First-principles data

1. Ba2Ta2O7 (barium tantalum oxide) (space group Cmcm): r2SCAN meta-GGA volume of the unit cell (44 atoms) 650.8 Å³, volume per atom 14.79 Å³
2. Ge2Bi2STe4 (space group R3m): vdW-DF-C09 conventional cell volume (hexagonal axes, Z = 3) 810.3 Å³
3. Au4Si (gold silicide) (space group I-42m): PET-MAD-S 1.6 (machine-learned potential) volume of the unit cell 182.3 Å³, number of atoms in the cell 10, volume per atom 18.23 Å³
4. Li2HgSnSeTe3 (space group Cm): HSE06 hybrid DFT cell volume V (Z = 2) 496.5 Å³, volume per atom 31.03 Å³
5. Li2H2SO5 (space group P21): MACE-MPA-0 (machine-learned potential) cell volume V (20 atoms) 221.6 Å³, volume per atom 11.08 Å³
6. CaMn3V4O12 (calcium manganese vanadium oxide) (space group C2/m): r2SCAN+U volume of the unit cell (40 atoms) 406.0 Å³
7. La2Ir3NiAs4 (lanthanum iridium nickel arsenide) (space group P-4m2): DFT (PBEsol) cell volume (10 atoms) 181.4 Å³, volume per atom 18.14 Å³
8. TiFe6Co3 intermetallic (space group P4/mmm): DFT (PBE) conventional cell volume 118.9 Å³, number of formula units Z 1, volume per atom 11.89 Å³
9. thallium bismuth telluride (space group R-3m): PET-OMat-S (machine-learned potential) cell volume (hexagonal axes, Z = 3) 439.5 Å³, volume per atom 36.62 Å³
10. HfIn3N4 (hafnium indium nitride) (space group Pm-3m): TPSS cell volume (8 atoms) 103.4 Å³
11. Sr3SSe2 (space group P-3m1): DFT (PBEsol) volume of the conventional unit cell (Z = 1) 171.8 Å³, volume per atom 28.64 Å³
12. Mg3In (space group P63/mmc): DFT (PBEsol) volume of the unit cell (Z = 2) 176.5 Å³, volume per atom 22.06 Å³
13. Ga6AlN2As5 (space group Cm): DFT (PBEsol) cell volume V 526.8 Å³, number of formula units Z 2
14. ZrVSn intermetallic (space group I4/mmm): SOGGA11 volume of the unit cell 246.8 Å³, number of atoms in the cell 12, volume per atom 20.57 Å³
15. HfTiPd2W2 intermetallic (space group Imm2): HSE06 hybrid DFT volume of the unit cell 203.6 Å³, number of formula units Z 2, volume per atom 16.97 Å³
16. BaAgBi intermetallic (space group P63/mmc): DFT (PBE) cell volume 204.8 Å³, number of formula units Z 2
17. wurtzite AlN (space group P63mc): DFT-LDA unit-cell volume (4 atoms) 40.59 Å³, volume per atom 10.15 Å³
18. MgLa2ZrO6 (magnesium lanthanum zirconium oxide) (space group R-3): SOGGA volume of the unit cell (hexagonal axes, 30 atoms) 386.4 Å³, volume per atom 12.88 Å³
19. Hf2Zr10AlGaSb4 (space group Imm2): PET-OMAD-S (machine-learned potential) unit-cell volume (36 atoms) 768.9 Å³
20. tin dioxide (space group P21): MACE-MPA-0 (machine-learned potential) (remark: doubtful: it relaxed to a cell whose proportions differ from the given one's by over 8%) cell volume V 279.6 Å³, number of formula units Z 4
21. Cu7Zn4Ge (copper zinc germanide) (space group P1): r2SCAN meta-GGA conventional cell volume (12 atoms) 149.2 Å³
22. GaInNAs (space group R3m): rVV10 cell volume V (hexagonal axes) 231.4 Å³, number of atoms in the cell 12
23. LaMg (space group Cmcm): DFT (PBEsol) volume of the unit cell 237.2 Å³, number of atoms in the cell 8, volume per atom 29.64 Å³
24. W6Si3C2N (space group P2): PET-OMAD-S (machine-learned potential) volume of the conventional unit cell (Z = 1) 153.5 Å³, volume per atom 12.79 Å³